Computed values

Calculations on BaOsCl6 in R-3m with hybrid DFT (HSE06) yield a computed band gap of 1.7 eV.

Calculations on Au<sub>15</sub>In<sub>2</sub>Sr<sub>2</sub> in R-3m with DFT (r2SCAN) yield an absorption of a small sphere in water (400 to 700 nm) of 25 μm²/μm³ and an absorption of a small sphere in water (700 to 1350 nm) of 3.6 μm²/μm³.

Calculations on oxygen on the sulfur site in CuGaO<sub>3</sub>SSr<sub>2</sub> in P4/nmm (growth conditions giving the lowest defect formation energy) with r²SCAN with HSE06 band edges yield a formation energy with Fermi level at valence band top (charge 0) of 1.10 eV, a formation energy with Fermi level at valence band top (charge -1) of 2.74 eV and a formation energy with Fermi level at valence band top (charge -2) of 4.06 eV.

With DFT (r2SCAN), we obtain for Al<sub>8</sub>CaNi<sub>4</sub> in I4/mmm a mean Bader charge (Ca) of 1.27 e, a mean Bader charge (Ni) of -2.14 e and a mean Bader charge (Al) of 0.91 e.

With DFT (r2SCAN), we obtain for the 193Ir Mössbauer spectrum of TiMnIr2 in Fm-3m an isomer shift against Ir metal (Ir) of 0.53 mm/s and a quadrupole splitting (Ir) of 0.00 mm/s.

Calculations on BaCaNi in P2<sub>1</sub>/m with DFT (r2SCAN) yield a lattice constant a of 6.169 Å, a lattice constant b of 4.180 Å, a lattice constant c of 8.405 Å, a density of 3.679 g/cm³, a mean distance to the nearest neighbour of 2.806 Å and a β of the conventional cell of 100.4 °.

With r²SCAN+rVV10 shifted to the HSE06 gap, we obtain for C<sub>17</sub>H<sub>16</sub>N<sub>2</sub> in P-1 an onset of direct absorption at 1 per μm of 3.65 eV, a computed onset above band gap of 0.06 eV, an onset of direct absorption at 10 per μm of 3.84 eV, a direct absorption at 589 nm of 0.00 per μm and an efficiency of an ideal solar cell 0.5 μm thick by direct absorption of 0.7 %.

With PET-MAD-S 1.6+D3(BJ) (machine-learned potential), we obtain for C<sub>2</sub>H<sub>10</sub>N<sub>2</sub>O<sub>5</sub> in P2<sub>1</sub>2<sub>1</sub>2 (at 4 gigapascals) (remark: without LO-TO splitting) a highest zone-center phonon frequency of 3312 cm⁻¹.